Calculated properties

r2SCAN with HSE06 band edges predicts that Te_K in K2 O3 Te1 in P-3, no. 147 (1b site (0, 0, 0.5), under growth conditions most favorable to the defect) has a formation energy with Fermi level at valence band top (charge +3) of -3.19 eV, a formation energy with Fermi level at valence band top (charge +2) of -1.42 eV, a formation energy with Fermi level at valence band top (charge +1) of -0.27 eV, a formation energy with Fermi level at valence band top (charge 0) of 2.30 eV, a formation energy with Fermi level at valence band top (charge -1) of 4.54 eV and a formation energy with Fermi level at valence band top (charge -2) of 8.25 eV.
r2SCAN+rVV10 with HSE06 band edges predicts that Na vacancy in Na3SiSe4 in P21/c (site 4e at 0.43 0.61 0.48, in the growth that favours it most) (remark: further charges may be stable) has a formation energy with Fermi level at valence band top (charge 0) of 0.89 eV and a formation energy with Fermi level at valence band top (charge -1) of 1.89 eV.
r2SCAN with HSE06 band edges predicts that V_Ag in Ag1 Al2 Cu1 O4 in P-6m2, no. 187 (at the chemical potential limit most favorable to the defect) (remark: further charges may be stable) has a formation energy with Fermi level at valence band top (charge -1) of 1.29 eV.
r2SCAN with HSE06 band edges predicts that N_O in O9 P2 Sr2 Ti1 in Cc, no. 9 (at (0.38, 0.13, 0.29) on Wyckoff site 4a, growth optimized to form this defect) has a formation energy with Fermi level at valence band top (charge +3) of -1.89 eV, a formation energy with Fermi level at valence band top (charge +2) of -1.50 eV, a formation energy with Fermi level at valence band top (charge 0) of 2.37 eV and a formation energy with Fermi level at valence band top (charge -1) of 4.25 eV.
r2SCAN with HSE06 band edges gives Br_O in Ba1 Br1 H1 O1 in Pnma, no. 62 (at the chemical potential limit most favorable to the defect) a formation energy with Fermi level at valence band top (charge -1) of 6.46 eV.
r2SCAN+rVV10 with HSE06 band edges predicts that Te_Cd in ordered Cd0.5Zn0.5Te in Cm, no. 8 (at (0.24, 0, 0.74) on Wyckoff site 2a, growth optimized to form this defect) (remark: further charges may be stable) has a formation energy with Fermi level at valence band top (charge +2) of 0.86 eV, a formation energy with Fermi level at valence band top (charge +1) of 0.91 eV, a formation energy with Fermi level at valence band top (charge 0) of 1.32 eV, a formation energy with Fermi level at valence band top (charge -1) of 2.74 eV and a formation energy with Fermi level at valence band top (charge -2) of 4.13 eV.
r2SCAN+rVV10 with HSE06 band edges predicts that F_Te in ordered ZnTe0.25Se0.75 in P-43m, no. 215 (at the chemical potential limit most favorable to the defect) has a formation energy with Fermi level at valence band top (charge +1) of 0.23 eV, a formation energy with Fermi level at valence band top (charge 0) of 2.22 eV and a formation energy with Fermi level at valence band top (charge -1) of 3.44 eV.
r2SCAN with HSE06 band edges gives O vacancy in SrNb2O6 in P21/c (site 4e at 0.25 0.14 0.37, in the growth that favours it most) (remark: further charges may be stable) a formation energy with Fermi level at valence band top (charge +2) of -6.11 eV and a formation energy with Fermi level at valence band top (charge +1) of -2.04 eV.
r2SCAN with HSE06 band edges predicts that Mg_Cu in Cu2 S4 Si1 Zn1 in Pc, no. 7 (at (0, 0.15, 0) on Wyckoff site 2a, growth optimized to form this defect) (remark: further charges may be stable) has a formation energy with Fermi level at valence band top (charge +1) of -0.41 eV and a formation energy with Fermi level at valence band top (charge -1) of 4.78 eV.
r2SCAN with HSE06 band edges predicts that Er on Sr's site in Sr3P6O6N8 in P-3 (site 1a at 0 0 0, in equilibrium with the phases into which the crystal would decompose) has a formation energy with Fermi level at valence band top (charge +1) of -0.77 eV, a formation energy with Fermi level at valence band top (charge 0) of 3.49 eV, a formation energy with Fermi level at valence band top (charge -1) of 6.23 eV, a formation energy with Fermi level at valence band top (charge -2) of 11.15 eV and a formation energy with Fermi level at valence band top (charge -3) of 14.17 eV.
r2SCAN with HSE06 band edges gives V_Ga in ordered Ga0.25Al0.75N in Pm, no. 6 (at the chemical potential limit most favorable to the defect) (remark: further charges may be stable) a formation energy with Fermi level at valence band top (charge +3) of 4.67 eV, a formation energy with Fermi level at valence band top (charge +2) of 6.04 eV, a formation energy with Fermi level at valence band top (charge 0) of 7.10 eV, a formation energy with Fermi level at valence band top (charge -1) of 9.18 eV, a formation energy with Fermi level at valence band top (charge -2) of 11.63 eV and a formation energy with Fermi level at valence band top (charge -3) of 14.94 eV.
r2SCAN with HSE06 band edges gives Tm_Ca in monoclinic double perovskite Sr2CaMoO6 (at the chemical potential limit most favorable to the defect) (remark: further charges may be stable; Its formation energy is below zero at every Fermi level, so either the crystal takes up this defect in bulk, or a competing phase that would limit it isn't listed) a formation energy with Fermi level at valence band top (charge +1) of -3.51 eV and a formation energy with Fermi level at valence band top (charge 0) of -0.33 eV.
r2SCAN with HSE06 band edges predicts that C on O's site in LiPrO2 in P21/c (site 4e at 0.41 0.24 0.98, in the growth that favours it most) (remark: further charges may be stable) has a formation energy with Fermi level at valence band top (charge +4) of -6.45 eV, a formation energy with Fermi level at valence band top (charge +3) of -4.26 eV, a formation energy with Fermi level at valence band top (charge +2) of -1.84 eV, a formation energy with Fermi level at valence band top (charge +1) of 0.90 eV, a formation energy with Fermi level at valence band top (charge 0) of 3.38 eV and a formation energy with Fermi level at valence band top (charge -1) of 6.17 eV.
r2SCAN+rVV10 with HSE06 band edges predicts that S_O in alpha-V2O5 (Wyck. 4e, frac. coords 0.25 0.1 0.49, defect's lowest-energy growth limit) (remark: further charges may be stable) has a formation energy with Fermi level at valence band top (charge +4) of -4.69 eV, a formation energy with Fermi level at valence band top (charge +3) of -2.35 eV, a formation energy with Fermi level at valence band top (charge +1) of 2.59 eV and a formation energy with Fermi level at valence band top (charge 0) of 4.31 eV.
r2SCAN+rVV10 with HSE06 band edges gives Se_i in ordered Mg0.5Zn0.5Se in P-4m2, no. 115 (at the chemical potential limit most favorable to the defect) (remark: further charges may be stable) a formation energy with Fermi level at valence band top (charge +4) of 2.13 eV, a formation energy with Fermi level at valence band top (charge +3) of 1.54 eV, a formation energy with Fermi level at valence band top (charge +2) of 1.25 eV, a formation energy with Fermi level at valence band top (charge +1) of 1.28 eV, a formation energy with Fermi level at valence band top (charge 0) of 1.58 eV and a formation energy with Fermi level at valence band top (charge -1) of 4.44 eV.
r2SCAN with HSE06 band edges predicts that P_Si in chalcopyrite-type ZnSiP2 (at the chemical potential limit most favorable to the defect) has a formation energy with Fermi level at valence band top (charge +1) of -0.34 eV, a formation energy with Fermi level at valence band top (charge 0) of 1.37 eV and a formation energy with Fermi level at valence band top (charge -1) of 3.40 eV.
r2SCAN with HSE06 band edges predicts that interstitial Al in AgAlO2 in P63/mmc (in equilibrium with the phases into which the crystal would decompose) (remark: further charges may be stable) has a formation energy with Fermi level at valence band top (charge +3) of 4.31 eV, a formation energy with Fermi level at valence band top (charge +2) of 5.22 eV and a formation energy with Fermi level at valence band top (charge +1) of 6.60 eV.
r2SCAN with HSE06 band edges predicts that F_Se in Ge1 Pt1 Se1 in Pca21, no. 29 (at the chemical potential limit most favorable to the defect) (remark: further charges may be stable) has a formation energy with Fermi level at valence band top (charge +1) of 0.27 eV and a formation energy with Fermi level at valence band top (charge 0) of 1.12 eV.
r2SCAN+rVV10 with HSE06 band edges predicts that F on Se's site in Ag2SnTe2Se in Cmc21 (in the growth that favours it most) has a formation energy with Fermi level at valence band top (charge +1) of 1.64 eV and a formation energy with Fermi level at valence band top (charge -1) of 1.43 eV.
r2SCAN with HSE06 band edges gives Li_Al in half-Heusler LiAlGe (at the chemical potential limit most favorable to the defect) a formation energy with Fermi level at valence band top (charge 0) of 0.90 eV, a formation energy with Fermi level at valence band top (charge -1) of 0.92 eV and a formation energy with Fermi level at valence band top (charge -2) of 1.00 eV.
r2SCAN with HSE06 band edges predicts that F on O's site in Lu3ScO6 in R-3 (site 18f at 0.03 0.21 0.4, in the growth that favours it most) has a formation energy with Fermi level at valence band top (charge +1) of -4.17 eV, a formation energy with Fermi level at valence band top (charge 0) of 0.93 eV and a formation energy with Fermi level at valence band top (charge -1) of 6.78 eV.
r2SCAN with HSE06 band edges predicts that Be_B in B1 Ca1 N3 Sr2 in P4/mmm, no. 123 (at the chemical potential limit most favorable to the defect) has a formation energy with Fermi level at valence band top (charge 0) of 0.82 eV and a formation energy with Fermi level at valence band top (charge -1) of 0.82 eV.
r2SCAN+rVV10 with HSE06 band edges gives Se_P in In2 P2 Sr1 in P63/mmc, no. 194 (at the chemical potential limit most favorable to the defect) (remark: further charges may be stable) a formation energy with Fermi level at valence band top (charge +1) of 0.76 eV and a formation energy with Fermi level at valence band top (charge -1) of 2.83 eV.
r2SCAN with HSE06 band edges predicts that V_Zr in Ca2 O8 Zr3 in C2/m, no. 12 (at (0, 0, 0) on Wyckoff site 2a, growth optimized to form this defect) has a formation energy with Fermi level at valence band top (charge +4) of 2.09 eV, a formation energy with Fermi level at valence band top (charge +3) of 3.05 eV, a formation energy with Fermi level at valence band top (charge +1) of 5.21 eV, a formation energy with Fermi level at valence band top (charge -1) of 7.84 eV, a formation energy with Fermi level at valence band top (charge -3) of 11.96 eV and a formation energy with Fermi level at valence band top (charge -4) of 14.34 eV.